{"formula": "hafnium disilicide", "sg": "P6_222", "xc": "linear response in r2SCAN", "electron-phonon mass enhancement parameter λ": 0.44}
{"formula": "Ti4BN2", "sg": "Cmcm", "xc": "linear response in r2SCAN", "electron-phonon mass enhancement parameter λ": 0.31}
{"formula": "Ti4SiC3", "sg": "P6_3/mmc", "xc": "linear response in r2SCAN", "electron-phonon mass enhancement parameter λ": 0.48}
{"formula": "Zr3TiN4", "sg": "R-3m", "xc": "linear response in r2SCAN", "electron-phonon mass enhancement parameter λ": 0.84}
{"formula": "titanium molybdenum boride (TiMoB4)", "sg": "P6/mmm", "case": "spin-orbit: if heavy", "xc": "linear response in r2SCAN", "electron-phonon mass enhancement parameter λ": 0.74}